Computed values

Within DFT (r2SCAN), La2IrRu2Ni [#12] is found to have a unit-cell volume of 219.3 Å³ and a number of atoms in the cell of 12.
LaCuSi [#194] was studied in hybrid DFT (HSE06), where its unit-cell volume equals 129.4 Å³ and its number of formula units Z equals 2.
Within DFT-PBEsol, CaPtSn [#198] is found to have a unit-cell volume (12 atoms) of 306.3 Å³.
Within DFT (r2SCAN), Mo2RuB2 [#58] is found to have a unit-cell volume (Z = 4) of 220.2 Å³.
TiRu2Al [#123] was studied in DFT (r2SCAN), where its unit-cell volume (4 atoms) equals 55.24 Å³.
A-type La2O3 was studied in WC, where its unit-cell volume equals 80.24 Å³, its number of formula units Z equals 1 and its volume per atom equals 16.05 Å³.
Pt2Si3 [#160] was studied in DFT (r2SCAN), where its unit-cell volume (hexagonal axes) equals 238.2 Å³ and its number of atoms in the cell equals 15.
Within PET-OMat-S (machine-learned potential), Y4P3Bi [Pm-3m] is found to have a unit-cell volume of 201.2 Å³ and a number of atoms in the cell of 8.
Fe2Al [#71] was studied in DFT (r2SCAN), where its unit-cell volume equals 74.70 Å³ and its number of formula units Z equals 2.
Within SG4, B1 PbTe is found to have a unit-cell volume of 265.0 Å³ and a number of formula units Z of 4.
Within DFT (r2SCAN), LaAuO2 [#57] is found to have a unit-cell volume of 295.0 Å³ and a number of formula units Z of 4.
Within DFT (r2SCAN), V4SnB2Se [#187] is found to have a unit-cell volume of 105.7 Å³, a number of formula units Z of 1 and a volume per atom of 13.22 Å³.
zinc-blende CdSe [F-43m] was studied in r2SCAN+rVV10, where its unit-cell volume equals 227.1 Å³ and its number of formula units Z equals 4.
LaAg4Sc3S8 [#156] was studied in DFT (r2SCAN), where its unit-cell volume equals 353.3 Å³ and its number of atoms in the cell equals 16.
Within DFT-PBEsol, NbW3 [#40] is found to have a unit-cell volume of 260.5 Å³ and a number of atoms in the cell of 16.
B6TeO12 [R-3] was studied in DFT (r2SCAN), where its unit-cell volume (hexagonal axes, Z = 3) equals 693.7 Å³ and its volume per atom equals 12.17 Å³.
Cd2TeSe [P4mm] was studied in rVV10, where its unit-cell volume (4 atoms) equals 113.7 Å³ and its volume per atom equals 28.42 Å³.
Li3BaZn2 [#164] was studied in DFT (r2SCAN), where its unit-cell volume (12 atoms) equals 283.4 Å³.
Within DFT (r2SCAN), glaserite-type K3ScV2O8 is found to have a unit-cell volume of 212.8 Å³ and a number of atoms in the cell of 14.
KLaZr2O6 [#38] was studied in DFT-PBEsol, where its unit-cell volume (Z = 2) equals 278.6 Å³ and its volume per atom equals 13.93 Å³.
LaZnAlGaPb [P4mm] was studied in DFT (r2SCAN), where its unit-cell volume (Z = 4) equals 457.8 Å³ and its volume per atom equals 22.89 Å³.
AlGaP2 [#115] was studied in DFT-PBE, where its unit-cell volume equals 83.53 Å³, its number of atoms in the cell equals 4 and its volume per atom equals 20.88 Å³.
Within DFT (r2SCAN), La2PdGe2 [#109] is found to have a unit-cell volume (Z = 8) of 990.8 Å³.
alpha-MnTe [P63/mmc] was studied in DFT (r2SCAN), where its unit-cell volume (Z = 2) equals 97.88 Å³.
Within vdW-DF3-opt2, SrCaNH [#74] is found to have a unit-cell volume (Z = 8) of 561.0 Å³.
Within rVV10, C6H12Se2 [#2] is found to have a unit-cell volume of 411.6 Å³ and a number of atoms in the cell of 40.
Within hybrid DFT (HSE06), Sc2InAlN4 [#99] is found to have a unit-cell volume of 87.79 Å³, a number of formula units Z of 1 and a volume per atom of 10.97 Å³.
CoVN2 [#33] was studied in DFT (r2SCAN), where its unit-cell volume (16 atoms) equals 171.4 Å³.
Within hybrid DFT (HSE06), rock-salt KBr [#225] is found to have a unit-cell volume of 296.0 Å³ and a number of formula units Z of 4.
yavapaiite-type BaGeP2O8 [C2/m] was studied in CHGNet 0.3.0+D3(BJ) (machine-learned potential), where its unit-cell volume (Z = 2) equals 314.9 Å³ and its volume per atom equals 13.12 Å³.
Within SCAN, KPbBr3 [#62] is found to have a unit-cell volume of 660.1 Å³ and a number of formula units Z of 4.
Within r2SCAN+D3(BJ), Ba2GaO3Cl [#129] is found to have a unit-cell volume (Z = 2) of 244.8 Å³ and a volume per atom of 17.48 Å³.